First-principles data

crystal & space group & functional & remark & result \\
\hline
In$_3$P$_2$As & Imm2, orthorhombic & r²SCAN & - & volume of the conventional unit cell 319.4 Å³; number of formula units Z 2 \\
PdAu$_2$ & Fmmm, orthorhombic & PET-OMat-S (machine-learned potential) & - & volume of the conventional unit cell 203.9 Å³; number of formula units Z 4 \\
V$_2$MnS$_4$Se$_2$ & P3m1, trigonal & r²SCAN+rVV10 & doubtful & volume of the conventional unit cell 172.3 Å³; number of atoms in the cell 9 \\
NaBiTe$_2$ & R$\bar{3}$m, rhombohedral & SevenNet-l3i5 (machine-learned potential) & - & volume of the conventional unit cell (hexagonal axes, 12 atoms) 403.2 Å³; volume per atom 33.60 Å³ \\
BaSrO2 & Fd-3m & r²SCAN & - & volume of the conventional unit cell 1238 Å³; number of formula units Z 16; volume per atom 19.35 Å³ \\
HfGaGe & Cmcm & r²SCAN+rVV10 & - & volume of the conventional unit cell (12 atoms) 209.5 Å³ \\
SrMg2BiSb & Cmcm & PBEsol+D3(BJ) & - & volume of the conventional unit cell (Z = 4) 554.8 Å³ \\
Mn$_2$FeZnN & P4/mmm, tetragonal & r²SCAN & - & volume of the conventional unit cell (5 atoms) 59.20 Å³; volume per atom 11.84 Å³ \\
Ba$_2$SrAl$_2$As$_2$P$_2$ & C2/c, monoclinic & r²SCAN & - & volume of the conventional unit cell (Z = 4) 997.9 Å³ \\
Pb$_2$TeSe$_6$ & C2/m, monoclinic & r²SCAN+rVV10 & - & volume of the conventional unit cell (18 atoms) 498.0 Å³; volume per atom 27.67 Å³ \\
Sc$_3$Pd$_2$Hg$_3$ & P$\bar{6}$2m, hexagonal & r²SCAN & - & volume of the conventional unit cell (8 atoms) 158.0 Å³ \\
MoSeO4 & Cmmm & PET-OMat-S (machine-learned potential) & not the ground state & volume of the conventional unit cell (Z = 2) 143.8 Å³; volume per atom 11.98 Å³ \\
CuMnO$_3$F & Imma, orthorhombic & r²SCAN+U & - & volume of the conventional unit cell (Z = 4) 229.2 Å³ \\
Zn$_3$O & Cmcm, orthorhombic & r²SCAN & - & volume of the conventional unit cell (Z = 4) 239.8 Å³; volume per atom 14.99 Å³ \\
Ba3Pb5O8 & I4mm & LDA & doubtful: it relaxed to a cell whose proportions differ from the given one's by over 8% & volume of the conventional unit cell (Z = 2) 597.1 Å³; volume per atom 18.66 Å³ \\
Ta$_3$VC$_4$ & Cmmm, orthorhombic & PBEsol & - & volume of the conventional unit cell (Z = 2) 167.5 Å³ \\
CsLiCdSe$_2$ & P2/m, monoclinic & HSE06 & - & volume of the conventional unit cell (10 atoms) 292.6 Å³ \\
C$_{22}$H$_{13}$IO$_2$ & P$\bar{1}$, triclinic & r²SCAN+rVV10 & - & volume of the conventional unit cell (76 atoms) 820.0 Å³ \\
Mg2Ge & Pnma & LDA & - & volume of the conventional unit cell (Z = 4) 233.1 Å³; volume per atom 19.43 Å³ \\
TiNi$_{11}$Be$_8$ & P4/mmm, tetragonal & r²SCAN & - & volume of the conventional unit cell 184.4 Å³; number of atoms in the cell 20 \\
Fe14CoSi & Cmmm & r²SCAN & - & volume of the conventional unit cell 370.9 Å³; number of formula units Z 2 \\
BVO$_4$ & I$\bar{4}$, tetragonal & PET-MAD-S 1.6 (machine-learned potential) & - & volume of the conventional unit cell 161.9 Å³; number of formula units Z 2 \\
ScMnSi & P4/nmm, tetragonal & r²SCAN+rVV10 & - & volume of the conventional unit cell (6 atoms) 95.98 Å³ \\
HfTi$_3$O$_8$ & I$\bar{4}$2m, tetragonal & PBE & - & volume of the conventional unit cell 250.8 Å³; number of formula units Z 2; volume per atom 10.45 Å³ \\